First-principles data

At the PET-OMat-S (machine-learned potential) level, RuRhNi2 (space group I-4m2) shows a unit cell volume of 98.78 Å³ and a number of formula units Z of 2. According to PET-OMAD-S+D3(BJ) (machine-learned potential), C3H9ISn (space group P21/m) has a volume of the conventional unit cell (28 atoms) of 342.1 Å³. According to r2SCAN, RuMo2Si6 (space group P-3m1) has a unit cell volume (9 atoms) of 137.8 Å³ and a volume per atom of 15.31 Å³. According to HSE06+D3, Pt6S5Br2 (space group Amm2) has a cell volume V of 516.9 Å³ and a number of atoms in the cell of 26. At the r2SCAN level, LiAuSb (space group P4222) shows a cell volume V (12 atoms) of 269.8 Å³. At the optB88-vdW level, SnPS3 (space group R-3) shows a unit cell volume (hexagonal axes, Z = 6) of 739.6 Å³. According to HSEsol, Cu2Mg2Se2S (space group P3m1) has a conventional cell volume of 123.1 Å³ and a number of atoms in the cell of 7. At the vdW-DF3-opt2 level, lanthanum diselenide (space group Immm) shows a volume of the unit cell of 347.5 Å³ and a number of atoms in the cell of 12.